{"formula": "LiHoW2O8", "sg": "P2/c", "xc": "r2SCAN meta-GGA", "effective mass of holes in the b direction [m_e]": 2.4, "effective mass of holes at an angle of 11° to [10−1] [m_e]": 3.0, "m_h at 31° to the (100) plane normal [m_e]": 8.8}